Simulation summary

crystal, space group, method, remark, total magnetic moment [μB per formula unit]
Nd8As7AtO32, "P1, No. 1", DFT-r2SCAN, 4f moments left out, 0.00